{"formula": "orthorhombic CaBa2S3", "sg": "Immm", "xc": "PBEsol", "static dielectric constant": 20.2}